{"compound": "Al2SeS", "space_group": "P-6m2, #187", "method": "PBE+D3(BJ)", "unit cell volume [Å³]": 183.6, "number of atoms in the cell": 8}
{"compound": "MgZn5GaAl3O12", "space_group": "Cm, #8", "method": "MACE-MPA-0 (machine-learned potential)", "unit-cell volume [Å³]": 487.0, "number of formula units Z": 2, "volume per atom [Å³]": 11.07}
{"compound": "Sn2SiGe", "space_group": "P63mc, #186", "method": "GGA-PBEsol", "unit-cell volume [Å³]": 221.0, "number of formula units Z": 2}
{"compound": "ZnSe", "method": "HSE06+D3", "volume of the conventional unit cell (Z = 4) [Å³]": 177.7, "volume per atom [Å³]": 22.21}
{"compound": "Ta3NbC4", "space_group": "P-6m2", "method": "MACE-MPA-0 (machine-learned potential)", "cell volume [Å³]": 104.9, "number of atoms in the cell": 8}
{"compound": "LaIrAl5", "space_group": "P4/mmm", "method": "r2SCAN+SOC", "volume of the unit cell [Å³]": 135.3, "number of formula units Z": 1}
{"compound": "AgHg2InS4", "space_group": "I-42m", "method": "GGA-PBEsol", "volume of the unit cell (Z = 2) [Å³]": 394.9}
{"compound": "Sc2CdGa", "space_group": "Fm-3m, #225", "method": "r²SCAN", "volume of the unit cell (16 atoms) [Å³]": 322.9}